- AlAg2CaF8 (space group #10): HSE06 hybrid DFT theoretical band gap Eg 0.9 eV
- Ga6VTi5 (space group #71), (001)-oriented surface, 11.7 Å slab: DFT (PBEsol) specific surface energy 1.6 J/m^2